Computed values

Calculations on hole carriers in CaGaAlSe4 (P4/nbm) with HSE06 + spin-orbit coupling yield a thermoelectric power (TEP) at 300 K with doping of 1e+18 per cubic centimetre of 585 uV/K, a thermoelectric power (TEP) at 300 K with doping of 1e+19 per cubic centimetre of 387 uV/K, a thermoelectric power (TEP) at 300 K with doping of 1e+20 per cubic centimetre of 198 uV/K and a thermoelectric power (TEP) at 300 K with doping of 1e+21 per cubic centimetre of 53 uV/K.

Calculations on NbMoPt4 (Pmmm) with DFT-r2SCAN yield a bulk modulus B0 of 280 GPa.